r²SCAN+U gives Y2FeO5 (space group #62) (at 600 K) a cubic forces at classical thermal displacements percent of harmonic of 23, a four phonon percent of heat carrying phonons scattering of 7 and a tunnelling percent of conductivity of 21.

r²SCAN gives wurtzite-stannite Cu2HgSiSe4 (at 300 K) a cubic forces at classical thermal displacements percent of harmonic of 22, a four phonon percent of heat carrying phonons scattering of 28 and a tunnelling percent of conductivity of 10.